Calculated properties

Mg5Zn (space group P2/m) by PET-OMat-S (machine-learned potential) => cell volume (Z = 2) 254.1 Å³